Simulation summary

AuAgLa2Si2 (space group C2/m)
functional: hybrid DFT (HSE06)
unit-cell volume: 561.8 Å³
number of atoms in the cell: 24

InZn2Gd2 (space group P4/mbm)
functional: DFT (r2SCAN)
volume of the unit cell (10 atoms): 230.2 Å³

Co2Ca2Ge2C (space group C2/m)
functional: HSE12s
unit cell volume (14 atoms): 233.9 Å³

EuCd11 (space group I41/amd)
functional: DFT (r2SCAN)
unit cell volume: 1094 Å³
number of atoms in the cell: 48

V3N (space group P6322)
functional: DFT-PBEsol
cell volume V (Z = 2): 89.26 Å³
volume per atom: 11.16 Å³

Pt3TeSe5 (space group P3m1)
functional: HSE06+D3(BJ)
unit cell volume (9 atoms): 176.8 Å³

α-Ga2O3 (space group R-3c)
functional: DFT-PBEsol
unit cell volume (hexagonal axes, 30 atoms): 291.0 Å³

AlBN2 (space group C2/m)
functional: rev-vdW-DF2
cell volume (Z = 8): 357.8 Å³

Gd8O5N4H2 (space group R-3m)
functional: DFT (r2SCAN)
unit cell volume (hexagonal axes, Z = 3): 829.4 Å³
volume per atom: 14.55 Å³

TlLi2SbBr6 (space group R-3)
functional: r2SCAN+rVV10
conventional cell volume (hexagonal axes, 30 atoms): 955.8 Å³

Hf3Mn2Fe7 (space group R-3m)
functional: DFT (r2SCAN)
unit cell volume (hexagonal axes, Z = 3): 509.4 Å³
volume per atom: 14.15 Å³

Sb2S (space group P4/nmm)
functional: rVV10
conventional cell volume (6 atoms): 164.5 Å³